Computed values

According to r²SCAN, AgMoO2(AsO4) [P212121, no. 19] has a net magnetization of 0.00 μB per atom. According to r2SCAN+U, Cr2Nb4O13 [Cm, no. 8] has a net magnetization of 0.00 μB per atom. At the r²SCAN level, Li5CuN2 [P6/mmm, no. 191] shows a net magnetization of 0.00 μB per atom. At the r2SCAN+U level, Mn2MoO6 [P42/mnm] shows a net magnetization of 0.89 μB per atom.